CaGaAlSe2S2 (space group P21), -1.6% biaxial strain in the (010) plane | LDA | volume: 22.7 Å³/atom